DFT results

According to DFT (PBEsol), Cl1 K1 Mo1 O5 P1(100) (space group P4/nmm) (9.7-Å-thick slab) has a surface electron affinity χ of 4.63 eV.
At the r2SCAN with hybrid band edges level, amorphous Al₀.₉Ta₀.₁O₁.₁₆N₀.₂₉ in contact with WS₂ monolayer (remark: a learned potential made the glass; this method failed its lab check) shows an electron barrier height of 1.602 eV and a hole barrier height of 2.16 eV.
According to r2SCAN+rVV10, Ca2 La12 Pt1 Te13 (space group R3̄) has a formation energy per atom of -1.80 eV per atom.
According to r2SCAN+rVV10, Ag1 Al1 Se4 Si1 (space group I4̄) has a bulk-to-shear modulus ratio of 2.03, a longitudinal sound velocity of 3.82 km/s, a transverse speed of sound of 2.08 km/s, an average acoustic velocity of 2.32 km/s, a Debye temperature θD of 239 K and a κL,min of 0.53 W/mK.